Calculated properties

- F-43m AlSb(110) on P63/mmc SrCuAs(10-10): r2SCAN+rVV10 work of separation (WoS) 0.70 J/m², shortest interfacial contact distance 2.29 Å, dipole potential step across the interface 0.49 eV
- film of Cu (111) on TiO$_2$ (101) (rutile structure): r2SCAN+rVV10 (remark: this method failed a lab check: a work of adhesion's change between two substrates) interfacial cleavage energy 1.05 J/m², W$_{ad}$ (capped at 2γ_metal) 1.05 J/m², equilibrium contact angle 116 degrees
- film of Au (001) on B-terminated ScB$_2$ (11$\bar{2}$1) (aluminium diboride structure): r2SCAN+rVV10 interfacial cleavage energy 2.98 J/m², W$_{ad}$ (capped at 2γ_metal) 2.79 J/m², equilibrium contact angle 0 degrees, interfacial spacing d 1.54 Å
- GeS$_2$ (001) on a CaMg$_2$As$_2$ (10$\bar{1}$1) substrate: r2SCAN+rVV10 work of separation (WoS) 0.28 J/m², shortest interfacial contact distance 2.63 Å, dipole potential step across the interface 0.07 eV
- TiW (110) [bcc (110)] on a cubic LaAlO$_3$ (110) substrate: r2SCAN+rVV10 (remark: this method failed a lab check: work of separation) work of separation (WoS) 2.26 J/m²